{"compound": "Ba2CuTeO6", "space_group": "C2/m", "method": "r²SCAN+rVV10", "spin moment of Cu [μB]": 0.65}
{"compound": "tenorite (CuO)", "expt.": "ordered moment 0.65 μB (for Cu)", "method": "HSEsol", "spin moment of Cu [μB]": 0.69}